Sc6Ir2O in P21/c by r2SCAN meta-GGA -> resistivity at 300 K 226 μΩ cm
Pd5Au2In in I4/mmm by r2SCAN meta-GGA -> resistivity at 300 K 8 μΩ cm
Ca2PdGe3 in P6/mmm by r2SCAN meta-GGA -> resistivity at 300 K 30 μΩ cm
NbIrCo2 in P4/mmm, -0.8% biaxial strain in the (110) plane by DFT (PBEsol) -> resistivity at 300 K 12 μΩ cm